Br6 Mg1 Rb2 Sr1 (P2_1/c, No. 14) was studied in r²SCAN+rVV10 shifted to the HSE06 gap, where its onset of direct absorption at 1 per μm equals 5.66 eV, its calculated onset above band gap equals 0.11 eV, its onset of direct absorption at 10 per μm equals 6.34 eV, its direct absorption at 589 nm equals 0.00 per μm and its efficiency of an ideal solar cell 0.5 μm thick by direct absorption equals 0.0 %. Within r²SCAN shifted to the HSE06 gap, Al2 O3 (P2/c, No. 13) is found to have an onset of direct absorption at 1 per μm of 6.76 eV, a calculated onset above band gap of 0.45 eV, an onset of direct absorption at 10 per μm of 8.27 eV, a direct absorption at 589 nm of 0.00 per μm and an efficiency of an ideal solar cell 0.5 μm thick by direct absorption of 0.0 %. I4 Li1 Na3 (Cmmm, No. 65) was studied in r²SCAN+rVV10 shifted to the HSE06 gap, where its onset of direct absorption at 1 per μm equals 4.88 eV, its calculated onset above band gap equals 0.02 eV, its onset of direct absorption at 10 per μm equals 5.70 eV, its direct absorption at 589 nm equals 0.00 per μm and its efficiency of an ideal solar cell 0.5 μm thick by direct absorption equals 0.0 %. C2H12MoN6O4 (P2_1/m, No. 11) was studied in r²SCAN+rVV10 shifted to the HSE06 gap, where its onset of direct absorption at 1 per μm equals 5.79 eV, its calculated onset above band gap equals 0.10 eV, its onset of direct absorption at 10 per μm equals 5.96 eV, its direct absorption at 589 nm equals 0.00 per μm and its efficiency of an ideal solar cell 0.5 μm thick by direct absorption equals 0.0 %. Sr2YbPaO6 (R-3m) was studied in r²SCAN shifted to the HSE06 gap, where its onset of direct absorption at 1 per μm equals 4.85 eV, its calculated onset above band gap equals 0.18 eV, its onset of direct absorption at 10 per μm equals 6.17 eV, its direct absorption at 589 nm equals 0.00 per μm and its efficiency of an ideal solar cell 0.5 μm thick by direct absorption equals 0.0 %. gaspéite (NiCO3) was studied in r²SCAN+U shifted to the HSE06 gap, where its onset of direct absorption at 1 per μm equals 5.41 eV, its calculated onset above band gap equals 0.03 eV, its onset of direct absorption at 10 per μm equals 5.55 eV, its direct absorption at 589 nm equals 0.00 per μm and its efficiency of an ideal solar cell 0.5 μm thick by direct absorption equals 0.0 %. Within r²SCAN+rVV10 shifted to the HSE06 gap, NaHgBr3 (P-1) is found to have an onset of direct absorption at 1 per μm of 3.34 eV, a calculated onset above band gap of 0.19 eV, an onset of direct absorption at 10 per μm of 3.86 eV, a direct absorption at 589 nm of 0.00 per μm and an efficiency of an ideal solar cell 0.5 μm thick by direct absorption of 1.9 %. C11H13FO4 (C2) was studied in r²SCAN+rVV10 shifted to the HSE06 gap, where its onset of direct absorption at 1 per μm equals 5.19 eV, its calculated onset above band gap equals 0.01 eV, its onset of direct absorption at 10 per μm equals 5.19 eV, its direct absorption at 589 nm equals 0.00 per μm and its efficiency of an ideal solar cell 0.5 μm thick by direct absorption equals 0.0 %.